Calculations on β-Li$_3$Sb (shear strain of +5.4% between the [001] and [110] directions) with PBEsol+D3(BJ) yield a theoretical band gap of 0.56 eV. In the lab, unstrained Li3Sb (β, Fm-3m) shows a band gap of 1.25 eV. With AM05, we obtain for face-centered cubic Ag (at 1.5 GPa) a Fermi velocity averaged over the Fermi surface of 14.20 10⁵ m/s, a direction-averaged Drude plasma frequency of 9.271 eV and a direction-averaged ρλ of 8.270 10⁻¹⁶ Ω m². In experiments on Ag (Fm-3m) at ambient pressure, the plasma energy is 9.1 eV (Drude, interband term separate). Calculations on cubic ZrMo [Pm-3m, no. 221] with EAM (force field) yield a V/N of 18.6 A^3/atom. With hybrid DFT (HSE06), we obtain for monoclinic TlAlTe$_2$ [P2$_1$/c, no. 14] a theoretical band gap of 1.86 eV. Calculations on tetragonal LaAgSb$_2$ [P4/nmm, no. 129] with DFT-PBE yield a mass density of 7.56 g/cm³, an energy relative to the most stable decomposition products of -88 meV/atom, an E$_{coh}$ per atom of 3.78 eV atom⁻¹ and an electronic density of states at the Fermi level N(E$_F$) of 0.26 per eV per atom. With DFT-PBEsol, we obtain for half-Heusler YNiBi [F-43m] a lowest optical-branch frequency at the BZ center (negative for an imaginary mode) of 152.3 cm⁻¹, a direction-averaged lattice contribution to the thermal conductivity at 300 K of 8.480 W/mK and a Tr(κ$_L$)/3 at 300 K with zero isotopic mass variance of 8.571 W/mK. With DFT-PBE, we obtain for Zr3Bi [Pm-3m] a mass density of 8.67 g/cm³, an energy relative to the most stable decomposition products of 55 meV/atom, an E$_{coh}$ per atom of 5.48 eV atom⁻¹ and an electronic density of states at the Fermi level N(E$_F$) of 1.60 per eV per atom. With DFT-PBE, we obtain for La3Tb2Mg3 [Pn-3m] (remark: 4f moments left out) a magnetic moment per atom of 0.00 μB/atom. With DFT (r2SCAN), we obtain for hexagonal SrAl$_4$S$_7$ [P6$_3$, no. 173] a reflectivity at 58.4 nm (TDDFT) of 5.8 %, a reflectivity at 30.4 nm (TDDFT) of 0.30 %, an absorption length at 58.4 nm (TDDFT) of 19.5 nm, an absorption length at 30.4 nm (TDDFT) of 135.5 nm and an optical penetration depth at 30.4 nm divided by that at 58.4 nm of 6.9. With DFT-PBEsol, we obtain for orthorhombic ordered Si$_{0.5}$Ge$_{0.25}$Sn$_{0.25}$ [Fmm2, no. 42] ([010] axis strained uniaxially by -1%) a speed of sound (shear waves, polycrystal) of 2.795 km/s and a Debye temperature from elastic wave velocities of 317.0 K. With hybrid DFT (HSE06), we obtain for g-C3N4 [P-6m2] a theoretical band gap of 2.97 eV. With DFT (r2SCAN), we obtain for hexagonal ordered Na$_{0.5}$Li$_{0.5}$Se [P6$_3$/mmc, no. 194] (cell parameters taken from NaLiS$_2$) a conduction-band effective mass of 0.48 m₀. With GW (G0W0@PBE), we obtain for cubic AlP (-1.5% isotropic strain within the (001) plane) a theoretical lowest direct bandgap of 4.271 eV. Experiment gives unstrained AlP (F-43m) a smallest direct gap of 3.62 eV. With DFT (r2SCAN), we obtain for trigonal Li$_2$SrCaP$_2$ [P-3m1, no. 164] a magnetic moment per atom of 0.00 μB/atom. Calculations on hexagonal ordered Ta$_{0.5}$Nb$_{0.5}$Si [P-6m2, no. 187] with PET-MAD-S 1.6 (machine-learned potential) (remark: doubtful: the cell is unstable against strain in DFT) yield a B$_0$ of 115 GPa. Calculations on CdZrF6 [R-3] with DFT (r2SCAN) yield a mass density of 3.81 g/cm³, an energy relative to the most stable decomposition products of 36 meV/atom and an E$_{coh}$ per atom of 4.92 eV atom⁻¹.